[r2SCAN+rVV10] barium peroxide (001) on top of NaRhO2(10-14): work of separation = 0.80 J/m², shortest distance across = 2.08 Å, interface dipole = -0.58 eV
[r2SCAN+rVV10] silver(111) on top of SrMg(111): work of separation = 1.68 J/m², shortest distance across = 2.72 Å, contact potential = 1.44 eV